DFT results

According to r²SCAN, CdSO₃-II has an avg. Bader vol. (Cd) of 15.4 Å3, an avg. Bader vol. (S) of 14.4 Å3 and an avg. Bader vol. (O) of 14.8 Å3.
According to r²SCAN, Sc₂WFe₃ (P6₃/mmc) has an avg. Bader vol. (Sc) of 10.9 Å3, an avg. Bader vol. (W) of 21.7 Å3 and an avg. Bader vol. (Fe) of 16.1 Å3.
According to r2SCAN+rVV10, TlBiCl₄ (C2/c) has an avg. Bader vol. (Tl) of 33.0 Å3, an avg. Bader vol. (Bi) of 20.7 Å3 and an avg. Bader vol. (Cl) of 32.7 Å3.
At the r²SCAN level, Sr₃Ag₂Sn₄ (C2/m) shows an avg. Bader vol. (Sr) of 21.5 Å3, an avg. Bader vol. (Ag) of 29.5 Å3 and an avg. Bader vol. (Sn) of 37.6 Å3.
At the r²SCAN level, TiNiRuIr (Pmmm) shows an avg. Bader vol. (Ti) of 8.5 Å3, an avg. Bader vol. (Ni) of 11.3 Å3, an avg. Bader vol. (Ru) of 15.3 Å3 and an avg. Bader vol. (Ir) of 17.8 Å3.
According to r²SCAN, Ca₂Ni₃AlSi₄ (P-4m2) has an avg. Bader vol. (Ca) of 12.4 Å3, an avg. Bader vol. (Ni) of 15.9 Å3, an avg. Bader vol. (Al) of 7.2 Å3 and an avg. Bader vol. (Si) of 19.0 Å3.
According to r²SCAN, Y₃Ir₂Ge₃ (Cmcm) has an avg. Bader vol. (Y) of 15.4 Å3, an avg. Bader vol. (Ir) of 25.5 Å3 and an avg. Bader vol. (Ge) of 21.3 Å3.
At the r2SCAN+rVV10 level, C₁₈H₁₅AlCl₃P (P-1) shows an avg. Bader vol. (Al) of 4.8 Å3, an avg. Bader vol. (C) of 11.8 Å3, an avg. Bader vol. (P) of 13.2 Å3, an avg. Bader vol. (H) of 6.8 Å3 and an avg. Bader vol. (Cl) of 35.6 Å3.
At the r²SCAN level, CaAg₁₁Zn (C2/m) shows an avg. Bader vol. (Ca) of 15.1 Å3, an avg. Bader vol. (Ag) of 19.3 Å3 and an avg. Bader vol. (Zn) of 14.2 Å3.
At the r²SCAN level, NaRhGeO₄ (Imma) shows an avg. Bader vol. (Na) of 8.3 Å3, an avg. Bader vol. (Rh) of 13.3 Å3, an avg. Bader vol. (Ge) of 6.5 Å3 and an avg. Bader vol. (O) of 12.7 Å3.
According to r²SCAN, Sc4AuS2 (Cmcm) has an avg. Bader vol. (Sc) of 12.8 Å3, an avg. Bader vol. (Au) of 37.0 Å3 and an avg. Bader vol. (S) of 24.9 Å3.
According to r²SCAN, Ti₄Cu₃Zn₂ (C2/m) has an avg. Bader vol. (Ti) of 11.7 Å3, an avg. Bader vol. (Cu) of 16.4 Å3 and an avg. Bader vol. (Zn) of 16.8 Å3.